First-principles data

We ran r2SCAN on Si(110) contacted by Pt₂Si, with Be segregation and found that its interface energy is 0.48 J/m².
When InGaAs₂(110) contacted by ZrAl₃ is calculated with r2SCAN, the interface energy is 0.90 J/m².
We ran r2SCAN on YSb on CdSe(0001) and found that its interface energy is -1.18 J/m².
When GaN(101̄0) contacted by Zr₂Ag is calculated with r2SCAN, the interface energy is -0.72 J/m².